DFT results

When C14H14AgN5O2 (P2/c, #13) is calculated with r2SCAN+rVV10 shifted to the HSE06 gap, the long-wavelength refractive index is 1.87, the electronic dielectric constant is 3.50, the index of refraction at 589 nm is 1.97, the birefringence in the long-wavelength limit is 0.577, the Δn(589 nm) is 0.722 and the energy at which direct absorption first reaches 1 per micrometre is 2.62 eV.
We ran r2SCAN+rVV10 on P63/mmc Zr(10-11) on Fm-3m PbSe(100), fit 3 (remark: this method failed a lab check: work of separation) and found that its work of separation W_sep is 2.64 J/m^2.